- CsCl-type MgAg: PBE mean linear expansion coefficient α at room temperature 22.46 ppm/°C, Grüneisen γ(300 K) 2.011, molar heat capacity at constant pressure and 300 K 49.92 J/(mol K), third-law entropy at 298.15 K 78.48 J/(mol K); vs experiment: linear thermal expansion coefficient 21 10⁻⁶/K (293 K), heat capacity 48.8 J/(mol K) (290 to 373 K)
- UAsS (P4/nmm): PBEsol, harmonic ratio of upper to lower edge frequency of the lowest phonon band gap (PBEsol, 1 if no gap) 1.28, phonon zero-point energy (ZPE) with the PBEsol functional 33.2 meV atom⁻¹, vibrational contribution to the entropy at T = 298 K from DFT-PBEsol 97.2 J/(mol K), PBEsol harmonic phonon heat capacity C_V at 298 K 69.6 J/(mol K); vs experiment: standard entropy 114.5 J/(mol K) (298.15 K, calorimetry), heat capacity 80.9 J/(mol K) (298.15 K)
- LuRhSn (P-62m), element: Sn: PBEsol, harmonic ratio of upper to lower edge frequency of the lowest phonon band gap (PBEsol, 1 if no gap) 1, phonon zero-point energy (ZPE) with the PBEsol functional 22.3 meV atom⁻¹, vibrational contribution to the entropy at T = 298 K from DFT-PBEsol 122.7 J/(mol K), mean vibration frequency ⟨ω⟩ of tin atoms with the PBEsol functional 136 cm^-1, PBEsol ⟨F⟩ of Sn 143 N/m
- Ti3InN4 (Pm-3m): PET-OMAD-S (machine-learned potential) mean linear expansion coefficient α at room temperature 5.150 ppm/°C, Grüneisen γ(300 K) 1.224, molar heat capacity at constant pressure and 300 K 155.60 J/(mol K), third-law entropy at 298.15 K 143.20 J/(mol K)
- WTeO6 (R-3), element: Te: a learned potential, harmonic, at constant volume, on a structure that the potential relaxed and DFT didn't harmonic phonon heat capacity at 298 K calculated with a machine-learned potential 142.4 J/(mol K)
- C15 Laves phase TaV2, double counting: fixed, kelvin: 600: PBEsol+DMFT at 600 K with a fixed double counting percentage of magnetic-ion-derived states at the poorer edge of the DMFT gap E_g, reported as 0 if E_g is zero or set by a wide band 0.0 %, electronic heat capacity coefficient by DMFT 16.8 mJ/(mol K²)
- TiNbC2 (P4/mmm): PBEsol third-law entropy at 298.15 K 58.44 J/(mol K)
- AlB2-type HfB2 (P6/mmm): PBEsol mean linear expansion coefficient α at room temperature 4.727 ppm/°C, Grüneisen γ(300 K) 1.377, molar heat capacity at constant pressure and 300 K 48.27 J/(mol K), third-law entropy at 298.15 K 41.61 J/(mol K); vs experiment: linear thermal expansion coefficient 6.3 10⁻⁶/K (hexagonal), heat capacity 49.44 J/(mol K) (295.76 K, zone-refined sample), standard entropy 42.9 J/(mol K) (hexagonal, 298 K)